formula  symmetry  functional  remark  result
ScInS2  No. 166  r2SCAN+SOC  The undoped crystal's own electrons and holes change the coefficient by 10 μV/K or more up to 10¹⁸ per cm³ at 600 K and up to 10¹⁹ at 900 K, and the second set's often at heavier doping and lower temperature too. Those values hang on the gap, and on giving electrons and holes the same relaxation time. r2SCAN usually makes a gap too narrow. HSE06 gives these bands a gap of 0.82 eV  undoped Seebeck coefficient (300 K) 476 μV/K; undoped Seebeck coefficient (600 K) 222 μV/K; undoped Seebeck coefficient (900 K) 143 μV/K
Cu3PO4  No. 215  r2SCAN+SOC  The undoped crystal's own electrons and holes change the coefficient by 10 μV/K or more up to 10²¹ per cm³ at 300 K, up to 10²¹ at 600 K and up to 10²¹ at 900 K, and the second set's often at heavier doping and lower temperature too. Those values, of which some even have their sign reversed, hang on the overlap, and on giving electrons and holes the same relaxation time. r2SCAN can close a real gap. HSE06 gives these bands a gap of 1.15 eV  undoped Seebeck coefficient (300 K) 11 μV/K; undoped Seebeck coefficient (600 K) -3 μV/K; undoped Seebeck coefficient (900 K) -20 μV/K
Mg3Hg2Se5  I-4m2  HSE06+SOC  -  undoped Seebeck coefficient (a, 900 K) -453 μV/K; undoped Seebeck coefficient (c, 900 K) -791 μV/K
BaTeS2  No. 44  HSE06+SOC  -  undoped Seebeck coefficient (900 K) 199 μV/K
monoclinic Ag2CO3  -  HSE06+SOC  -  undoped Seebeck coefficient (best conducting, 900 K) -351 μV/K; undoped Seebeck coefficient (second, 900 K) 139 μV/K
C15b Laves phase MgCu4Sn  -  r2SCAN+SOC  The undoped crystal's own electrons and holes change the coefficient by 10 μV/K or more up to 10²¹ per cm³ at 300 K, up to 10²¹ at 600 K and up to 10²¹ at 900 K, and the second set's often at heavier doping and lower temperature too. Those values hang on the overlap, and on giving electrons and holes the same relaxation time. r2SCAN can close a real gap. HSE06 gives these bands no gap  undoped Seebeck coefficient (300 K) 6 μV/K; undoped Seebeck coefficient (600 K) 11 μV/K; undoped Seebeck coefficient (900 K) 17 μV/K
Ca3TeS2  P-3m1  HSE06+SOC  -  undoped Seebeck coefficient (a, 900 K) -114 μV/K; undoped Seebeck coefficient (c, 900 K) -1125 μV/K
ordered BaTe0.5Se2.5  No. 8  r2SCAN+SOC  The undoped crystal's own electrons and holes change the coefficient by 10 μV/K or more up to 10¹⁸ per cm³ at 600 K and up to 10¹⁹ at 900 K, and the second set's often at heavier doping and lower temperature too. Those values, of which some even have their sign reversed, hang on the gap, and on giving electrons and holes the same relaxation time. r2SCAN usually makes a gap too narrow. HSE06 gives these bands a gap of 0.99 eV  undoped Seebeck coefficient (best conducting, 600 K) -54 μV/K; undoped Seebeck coefficient (best conducting, 900 K) -100 μV/K; undoped Seebeck coefficient (second, 600 K) -68 μV/K; undoped Seebeck coefficient (second, 900 K) -136 μV/K